Calculated properties

We ran vdW-DF2 on orthorhombic CsCdAuS₂ [Cmme, orthorhombic] and found that its unit cell volume is 635.8 Å³, its number of atoms in the cell is 20 and its volume per atom is 31.79 Å³.
When trigonal Au₅Pd₃Sn₈ [P-3m1, trigonal] is calculated with r²SCAN, the unit cell volume (Z = 1) is 347.9 Å³.
When SrThCl6 [R-3] is calculated with MS0, the unit cell volume (hexagonal axes, 24 atoms) is 791.9 Å³.
When monoclinic Ba₆ScAl₄IrO₁₅ [Pc, monoclinic] is calculated with r²SCAN, the unit cell volume is 794.3 Å³, the number of formula units Z is 2 and the volume per atom is 14.71 Å³.
We ran HSE06+D3 on triclinic C₂₀H₂₀S₂ [P-1, triclinic] and found that its unit cell volume is 404.6 Å³, its number of atoms in the cell is 42 and its volume per atom is 9.632 Å³.
When orthorhombic Lu₇Ir₂S₂ [Imm2, orthorhombic] is calculated with GGA-PBE, the unit cell volume (22 atoms) is 495.7 Å³ and the volume per atom is 22.53 Å³.
When tetragonal Al₂BAs₃ [I-4m2, tetragonal] is calculated with DFT-LDA, the unit cell volume (12 atoms) is 230.0 Å³.
We ran r²SCAN on AlGa3S6 [Cm] and found that its unit cell volume is 485.6 Å³ and its number of atoms in the cell is 20.
When cubic double perovskite Cs₂NaBiF₆ is calculated with GGA-PBE, the unit cell volume (40 atoms) is 818.8 Å³.
We ran r²SCAN on orthorhombic Cu₂BS₃ [Cmc2₁, orthorhombic] and found that its unit cell volume (24 atoms) is 365.3 Å³.
When hexagonal Sc₂Zr₉TiB₂₄ [P6/mmm, hexagonal] is calculated with r²SCAN, the unit cell volume (36 atoms) is 363.6 Å³.
When C-type Sc₂O₃ is calculated with r²SCAN0, the unit cell volume (80 atoms) is 940.8 Å³.
We ran r²SCAN on monoclinic Zn₂GeO₃ [C2/c, monoclinic] and found that its unit cell volume is 662.4 Å³, its number of atoms in the cell is 48 and its volume per atom is 13.80 Å³.
We ran GGA-PBEsol on Sc2LiAlGa [Pmc21] and found that its unit cell volume (10 atoms) is 192.0 Å³ and its volume per atom is 19.20 Å³.
We ran r²SCAN on ν-DyBO₃ and found that its unit cell volume (Z = 4) is 220.6 Å³.
When TaIrSn [F-43m] is calculated with r²SCAN, the unit cell volume (Z = 4) is 237.6 Å³.